Simulation summary

When Pd3Au2In2 [C2/m] (on the lattice of Pd3Cu2In2) is calculated with DFT (r2SCAN), the average DOS within approximately ±0.2 eV of the Fermi level is 0.300 states/eV per atom.
We ran DFT (r2SCAN) on Ni4PtIn [F-43m] and found that its Ni magnetic moment is 0.47 μB and its Pt magnetic moment is 0.06 μB.
When barium aluminum niobate [#225] is calculated with SevenNet-0 (machine-learned potential), the bulk modulus B0 is 153 GPa.
We ran r2SCAN+rVV10 on the MoC (10-10)/Sr2NI (0001) interface and found that its minimum atom–atom distance between film and substrate is 3.44 Å and its interface dipole barrier is 0.34 eV.
We ran DFT (PBEsol) on Mg2 Pb1 Se1 Sn1 Te3 [#6] and found that its calculated smallest direct gap is 0.954 eV.
We ran DFT (r2SCAN) on barium ruthenium trioxide [#156] and found that its nearest-neighbour bond length d(Ru–O) is 1.99 Å and its nearest-neighbour bond length d(Ba–O) is 2.82 Å.
When the TiC (100)/cubic PbTiO3 (100) interface is calculated with r2SCAN+rVV10 (remark: this method failed a lab check: work of separation), the work of interfacial separation is 1.30 J/m2.
We ran DFT (r2SCAN) on a neutral magnesium antisite on the scandium site in Au4 Mg2 Sc1 Sr1 [#166] (32-site supercell, all Δμ = 0 relative to the elemental phases) and found that its ΔEf is 0.72 eV.